## AcH2 (111)/BeO (11-20) interface
r²SCAN+rVV10 results
minimum interfacial distance: 1.46 Å
interface dipole barrier: -0.506 eV

## Pnma Co2Si(001) on Fd-3m C(110), fit 3
r²SCAN+rVV10 results
minimum interfacial distance: 1.99 Å

## Zr3Al3C5 (0001)/BAs (110) interface, coincidence cell 3
r²SCAN+rVV10 results
minimum interfacial distance: 2.13 Å
interface dipole barrier: -2.41 eV

## AlB2-type YSi2 (10-10)/TiO2 (100) (P42/mnm) interface
r²SCAN+rVV10 results
minimum interfacial distance: 1.68 Å
interface dipole barrier: -0.89 eV

## P-31m Ta2N(10-10) on Cmcm CsCuO(100)
r²SCAN+rVV10 results
minimum interfacial distance: 2.05 Å
interface dipole barrier: 2.60 eV

## Pd3S (001)/tetragonal HfO2 (100) interface
r²SCAN+rVV10 results
minimum interfacial distance: 2.13 Å

## Al (100)/WO3 (001) interface
r²SCAN+rVV10 results
minimum interfacial distance: 1.77 Å
interface dipole barrier: -1.52 eV

## Nb (110)/CrSBr (001) interface
r²SCAN+rVV10 results
minimum interfacial distance: 2.75 Å
interface dipole barrier: -0.80 eV

## I4mm Pb2ZrTiO6(100) [perovskite (110)] on P-4m2 Si3Ge(110) [diamond structure (100)], fit 2
r²SCAN+rVV10 results
minimum interfacial distance: 1.67 Å

## V3B2 (110)/SrCaSi (001) interface
r²SCAN+rVV10 results
minimum interfacial distance: 2.11 Å
interface dipole barrier: 3.19 eV

## P-6m2 WN(10-10) on F-43m BeSe(110)
r²SCAN+rVV10 results
minimum interfacial distance: 3.29 Å
interface dipole barrier: 0.178 eV

## Ba3SnO (100)/InGaAs2 (100) [zincblende (110)] interface
r²SCAN+rVV10 results
minimum interfacial distance: 3.17 Å
interface dipole barrier: -1.68 eV

## Ta3Al2C (110)/SnO2 (110) interface
r²SCAN+rVV10 results
minimum interfacial distance: 1.76 Å
interface dipole barrier: -1.99 eV

## TmIn3 (110)/BaCu2Se2 (001) interface
r²SCAN+rVV10 results
minimum interfacial distance: 2.60 Å
interface dipole barrier: -1.38 eV

## Pd (100)/PrN (100) interface
r²SCAN+rVV10 results
minimum interfacial distance: 2.16 Å
interface dipole barrier: 2.10 eV

## Au (111)/PbTi3O7 (001) interface
r²SCAN+rVV10 results
minimum interfacial distance: 2.35 Å
interface dipole barrier: 1.14 eV